Simulation summary

When ZrFe2In [P4/mmm] is calculated with MACE-MPA-0 (machine-learned potential), the energy of formation is 0.0 eV/atom.